Task: estimate the r2SCAN+D3(BJ)-ATM result for Zn₂Ge₃O₈ (C2/m, monoclinic) (remark: doubtful).
Answer: harmonic average of the effective mass of holes over crystal directions 1.598 m_e

Task: estimate the DFT-LDA result for B₂CS (I4̄2d, tetragonal).
Answer: harmonic average of the effective mass of holes over crystal directions 0.337 m_e

Q: What does HSE12s give for Ga₄AlP₂BiSb₂ (Cm, monoclinic)?
A: The harmonic average of the effective mass of holes over crystal directions is 0.123 m_e and the energy relative to the composition-weighted average of Ga₄AlP₂Sb₃ and Ga₄AlP₂Bi₃ in their Cm forms is 3.355 meV per atom.

Q: What does DFT (PBEsol) give for ordered Sr₀.₂₅Ca₀.₇₅S (R3̄m, rhombohedral)?
A: The harmonic average of the effective mass of holes over crystal directions is 0.480 m_e, the isotropic shear modulus μ (Hill approximation) is 39.60 GPa, the Young's modulus E in the Hill approximation is 97.15 GPa, the single-crystal elastic constant C11 is 108.7 GPa and the single-crystal elastic constant C12 is 30.51 GPa.

Q: What does r2SCAN+rVV10 give for the hafnium zirconium titanium selenide Hf₂ZrTiSe₈ (C2/m, monoclinic)?
A: The harmonic average of the effective mass of holes over crystal directions is 0.233 m_e.

Q: What does r2SCAN+D3(BJ) give for Sr2V2O7 (C2/m)?
A: The harmonic average of the effective mass of holes over crystal directions is 2.884 m_e.

Task: estimate the hybrid DFT (HSE06) result for the barium hafnium nitride BaHfN₂ (P4/nmm, tetragonal) (remark: doubtful).
Answer: harmonic average of the effective mass of holes over crystal directions 0.830 m_e

Q: What does rVV10 give for the cadmium tin zinc oxide Cd₂Sn₃ZnO₆ (P4mm, tetragonal)?
A: The harmonic average of the effective mass of holes over crystal directions is 0.755 m_e.

Q: What does r2SCAN-L give for YSc4GaN6 (P-3m1)?
A: The harmonic average of the effective mass of holes over crystal directions is 0.595 m_e.

Task: estimate the DFT-LDA result for HgMg3TeSe3 (Amm2).
Answer: harmonic average of the effective mass of holes over crystal directions 0.231 m_e, isotropic shear modulus μ (Hill approximation) 14.60 GPa, Young's modulus E in the Hill approximation 39.76 GPa, frequency of the highest optical mode at Γ in the computed cell 307.5 1/cm, energy relative to the composition-weighted average of HgMg₃Te₄ and HgMg₃Se₄ in their Amm2 forms -2.807 meV per atom and Hill-averaged Poisson ratio 0.361

Task: estimate the GLLB-SC result for ordered MgSe₀.₅S₀.₅ (P4̄m2, tetragonal) (-3% uniaxial strain along [100]) (remark: doubtful).
Answer: harmonic average of the effective mass of holes over crystal directions 0.703 m_e

Q: What does DFT (PBEsol) give for K2AsBr5 (C2) (remark: doubtful)?
A: The harmonic average of the effective mass of holes over crystal directions is 1.460 m_e.